Calculated properties

At the r²SCAN+rVV10 level, Ba$_{3}$Hf$_{2}$S$_{7}$ (space group Cmmm) shows a nearest-neighbour Hf–S distance of 2.44 Å and a nearest-neighbour Ba–S distance of 3.27 Å.

At the DFT-r2SCAN level, Sc6GeC2S3 (space group C2/m) shows a nearest-neighbour Sc–C distance of 2.31 Å, a nearest-neighbour Sc–S distance of 2.53 Å and a nearest-neighbour Sc–Ge distance of 2.60 Å.

At the DFT-r2SCAN level, PtAg$_{14}$Au (space group Amm2) shows a nearest-neighbour Ag–Ag distance of 2.87 Å, a nearest-neighbour Ag–Au distance of 2.88 Å and a nearest-neighbour Pt–Ag distance of 2.88 Å.

At the DFT-r2SCAN level, MnAmSe$_{3}$ (space group Cmcm) shows a nearest-neighbour Mn–Se distance of 2.55 Å and a nearest-neighbour Am–Se distance of 2.96 Å.

At the DFT-r2SCAN level, CaAg4In2Ga (space group R-3m) shows a nearest-neighbour Ag–Ga distance of 2.66 Å, a nearest-neighbour Ag–In distance of 2.74 Å and a nearest-neighbour Ca–Ag distance of 3.21 Å.

At the DFT-r2SCAN level, YPdAsO (space group P4/nmm) shows a nearest-neighbour Y–O distance of 2.28 Å and a nearest-neighbour Pd–As distance of 2.48 Å.

According to r²SCAN+rVV10, Y$_{2}$Fe (space group I4/mmm) has a nearest-neighbour Y–Fe distance of 2.96 Å.

At the r²SCAN+rVV10 level, K2LiP (space group Cmcm) shows a nearest-neighbour Li–P distance of 2.39 Å and a nearest-neighbour K–K distance of 3.27 Å.

According to DFT-r2SCAN, YNb2Fe9 (space group R-3m) has a nearest-neighbour Fe–Fe distance of 2.40 Å, a nearest-neighbour Nb–Fe distance of 2.84 Å and a nearest-neighbour Y–Fe distance of 2.86 Å.

At the r²SCAN+rVV10 level, HoTe3 (space group Cmcm) shows a nearest-neighbour Te–Te distance of 3.04 Å and a nearest-neighbour Ho–Te distance of 3.16 Å.

At the DFT-r2SCAN level, BaMg$_{4}$In$_{8}$ (space group I4/mmm) shows a nearest-neighbour Mg–In distance of 3.03 Å, a nearest-neighbour In–In distance of 3.12 Å and a nearest-neighbour Ba–In distance of 3.61 Å.

According to DFT-r2SCAN, Pr$_{5}$Si$_{3}$ (space group I4/mcm) has a nearest-neighbour Si–Si distance of 2.52 Å and a nearest-neighbour Pr–Si distance of 3.11 Å.

At the DFT-r2SCAN level, Pm$_{6}$IrO$_{12}$ (space group R$\bar{3}$) shows a nearest-neighbour Ir–O distance of 1.96 Å and a nearest-neighbour Pm–O distance of 2.28 Å.

At the DFT-r2SCAN level, Sc$_{7}$Mg$_{2}$Co$_{2}$ (space group Imm2) shows a nearest-neighbour Sc–Co distance of 2.54 Å and a nearest-neighbour Sc–Mg distance of 3.06 Å.

At the r²SCAN+rVV10 level, C6H7CdI2NO (space group P-1) shows a nearest-neighbour H–C distance of 1.08 Å, a nearest-neighbour N–O distance of 1.33 Å, a nearest-neighbour C–C distance of 1.37 Å, a nearest-neighbour Cd–O distance of 2.28 Å and a nearest-neighbour Cd–I distance of 2.74 Å.

According to DFT-r2SCAN, Sc$_{3}$MoRu$_{4}$ (space group P4/mmm) has a nearest-neighbour Mo–Ru distance of 2.67 Å and a nearest-neighbour Sc–Ru distance of 2.70 Å.

At the r²SCAN+U level, GdFePoO$_{6}$ (space group P$\bar{3}$1c) shows a nearest-neighbour Fe–O distance of 2.03 Å, a nearest-neighbour Po–O distance of 2.04 Å and a nearest-neighbour Gd–O distance of 2.35 Å.

At the DFT-r2SCAN level, Sc$_{2}$MgTiC (space group P4/mmm) shows a nearest-neighbour Ti–C distance of 2.13 Å, a nearest-neighbour Sc–C distance of 2.30 Å and a nearest-neighbour Sc–Mg distance of 3.14 Å.

According to DFT-r2SCAN, VPdAu$_{6}$ (space group P4/mmm) has a nearest-neighbour V–Au distance of 2.83 Å, a nearest-neighbour Au–Au distance of 2.86 Å and a nearest-neighbour Pd–Au distance of 2.88 Å.

According to DFT-r2SCAN, CrPt$_{2}$Au (space group P4/mmm) has a nearest-neighbour Cr–Pt distance of 2.79 Å and a nearest-neighbour Pt–Au distance of 2.79 Å.

At the DFT-r2SCAN level, Sr2MgIn8 (space group P4/mmm) shows a nearest-neighbour Mg–In distance of 2.96 Å, a nearest-neighbour In–In distance of 3.20 Å and a nearest-neighbour Sr–In distance of 3.36 Å.

At the DFT-r2SCAN level, PmNpO$_{4}$ (space group P4/mbm) shows a nearest-neighbour Np–O distance of 2.11 Å and a nearest-neighbour Pm–O distance of 2.42 Å.

At the r²SCAN+rVV10 level, K$_{2}$AgSrCl$_{5}$ (space group Cmc2$_{1}$) shows a nearest-neighbour Ag–Cl distance of 2.49 Å, a nearest-neighbour Sr–Cl distance of 2.85 Å and a nearest-neighbour K–Cl distance of 3.10 Å.

At the r²SCAN+U level, NiMnSbO$_{6}$ (space group P$\bar{3}$1c) shows a nearest-neighbour Mn–O distance of 1.89 Å, a nearest-neighbour Sb–O distance of 1.98 Å and a nearest-neighbour Ni–O distance of 2.08 Å.